LaBi$_{3}$ (I4/mmm, tetragonal), La 3d core-level photoemission, reference: fcc lanthanum, in space group 225 | r2SCAN meta-GGA | BE shift: -0.12 eV | initial-state contribution to the core-level shift: 0.03 eV | final-state contribution to the core-level shift: -0.15 eV
LaPdGa$_{6}$ (P4/mmm, tetragonal), La 3d core-level photoemission, reference: fcc lanthanum, in space group 225 | r2SCAN meta-GGA | BE shift: 0.02 eV | initial-state contribution to the core-level shift: 0.12 eV | final-state contribution to the core-level shift: -0.11 eV
zircon-type LuVO4 (I41/amd), Lu 4d core level, reference: lutetium, in space group 194 | r2SCAN meta-GGA | BE shift: -1.59 eV | initial-state contribution to the core-level shift: -3.65 eV | final-state contribution to the core-level shift: 2.06 eV